According to r2SCAN+rVV10, Rb2Ce2DyS6 in C2/m has a unit-cell volume (22 atoms) of 669.2 Å³. According to PBEsol, Li2TaNbO6 in #107 has a unit-cell volume of 246.0 Å³ and a number of formula units Z of 2. At the PBEsol level, HfWIn4 in #216 shows a unit-cell volume of 492.3 Å³ and a number of atoms in the cell of 24. According to HSE12, CdMg3S4 in #25 has a unit-cell volume of 185.7 Å³ and a number of formula units Z of 1. At the CHGNet 0.3.0 (machine-learned potential) level, AuGaSTe in #160 shows a unit-cell volume (hexagonal axes) of 316.6 Å³ and a number of formula units Z of 3. According to SevenNet-0 (machine-learned potential), MnSO4 in #15 (remark: not the ground state) has a unit-cell volume (24 atoms) of 344.3 Å³ and a volume per atom of 14.35 Å³. At the r2SCAN level, Cu2MnAl-type Mn2CoAl shows a unit-cell volume of 207.0 Å³, a number of atoms in the cell of 16 and a volume per atom of 12.94 Å³. According to vdW-DF-C09, MnHg2Pb2 in #69 has a unit-cell volume (Z = 4) of 500.2 Å³. According to PBEsol, CoPd2PtNi8B4 in Cm has a unit-cell volume (Z = 2) of 317.9 Å³ and a volume per atom of 9.934 Å³. According to MS-PBEl, SrSe3 in Pc has a unit-cell volume (Z = 2) of 243.5 Å³ and a volume per atom of 30.43 Å³. According to r2SCAN, Ni15Cu4Zn in #123 has a unit-cell volume of 215.2 Å³, a number of atoms in the cell of 20 and a volume per atom of 10.76 Å³. At the r2SCAN level, TaFeNi14 in #123 shows a unit-cell volume (16 atoms) of 176.3 Å³. At the PBE level, YMgAu in #189 shows a unit-cell volume (9 atoms) of 206.5 Å³. At the r2SCAN level, Ti2SeO in #189 shows a unit-cell volume (Z = 3) of 164.6 Å³. According to PET-MAD-S 1.6 (machine-learned potential), NaSnH in #11 has a unit-cell volume of 129.0 Å³ and a number of atoms in the cell of 6. At the PBEsol level, Ca3Al2Ge4 in #12 shows a unit-cell volume (Z = 2) of 391.2 Å³. According to PBE, LaTiO3 in #156 has a unit-cell volume (5 atoms) of 67.51 Å³ and a volume per atom of 13.50 Å³. According to r2SCAN, ZrIrBe in Pnma has a unit-cell volume of 177.8 Å³, a number of atoms in the cell of 12 and a volume per atom of 14.82 Å³. According to PBE, Pd2B in I4/mcm has a unit-cell volume of 143.6 Å³ and a number of atoms in the cell of 12. According to r2SCAN, RbFeS2 in #15 has a unit-cell volume of 433.8 Å³, a number of formula units Z of 4 and a volume per atom of 27.11 Å³. According to PBE, BaSrZr2O6 in #225 has a unit-cell volume of 595.4 Å³ and a number of formula units Z of 4. At the PET-MAD-S 1.6 (machine-learned potential) level, Ga4AlN5 in #166 shows a unit-cell volume (hexagonal axes) of 274.3 Å³ and a number of atoms in the cell of 30. At the r2SCAN level, LaPdHg in #189 shows a unit-cell volume of 214.0 Å³ and a number of atoms in the cell of 9. According to MACE-MPA-0 (machine-learned potential), Sn5Ge2Pb3 in #44 has a unit-cell volume (Z = 2) of 701.2 Å³.